Calculated properties

formula & space group & method & result \\
\hline
Ba4 Bi3 Li1 O12 & Im$\bar{3}$m, no. 229 & MACE-MPA-0 (machine-learned potential) & unit cell volume 641.9 Å³; number of formula units Z 2 \\
Bi2 Mg1 Te4 & C2/m, no. 12 & r2SCAN+rVV10 & unit cell volume (42 atoms) 1394 Å³ \\
Cd1 O4 Zn3 & Amm2, no. 38 & DFT-PBEsol & unit cell volume 214.1 Å³; number of formula units Z 2 \\
Al2PAs & F-43m & PET-OMAD-S (machine-learned potential) & unit cell volume (64 atoms) 1385 Å³ \\
Ag1 Cu3 & I4/mmm, no. 139 & HISS & unit cell volume (8 atoms) 107.9 Å³ \\
Cl3 Fe1 & R$\bar{3}$c, no. 167 & r2SCAN+U & unit cell volume (hexagonal axes, Z = 6) 521.0 Å³ \\
Al6 Co2 Ir1 Rh2 Ru1 & Fmm2, no. 42 & DFT-r2SCAN & unit cell volume 1212 Å³; number of atoms in the cell 96 \\
orthorhombic tridymite (SiO$_{2}$) & C222$_{1}$, no. 20 & DFT (LDA) & unit cell volume (24 atoms) 309.1 Å³ \\
Mo2 Ta1 W1 & Fm$\bar{3}$m, no. 225 & DFT-r2SCAN & unit cell volume 258.6 Å³; number of formula units Z 4 \\
Gd1 Sb1 Sc1 & P4/nmm, no. 129 & DFT-r2SCAN & unit cell volume 157.5 Å³; number of atoms in the cell 6; volume per atom 26.25 Å³ \\
Al1 Cr1 Fe2 & P4/mmm, no. 123 & DFT-HSE06 & unit cell volume (Z = 1) 43.23 Å³; volume per atom 10.81 Å³ \\
Al3 Mo2 & C2/m, no. 12 & HISS & unit cell volume 148.5 Å³; number of atoms in the cell 10 \\
Co1 Ta1 V1 & P4/nbm, no. 125 & DFT-HSE06 & unit cell volume (24 atoms) 331.3 Å³ \\
Fr4 S5 Sn2 & P$\bar{1}$, no. 2 & DFT-r2SCAN & unit cell volume (Z = 2) 908.2 Å³ \\
Mg2 Sc1 Zn1 & P4mm, no. 99 & DFT-r2SCAN & unit cell volume (4 atoms) 81.52 Å³ \\
Cd1 Cl1 Sb1 Te2 & C2/m, no. 12 & DFT-r2SCAN & unit cell volume (20 atoms) 640.1 Å³ \\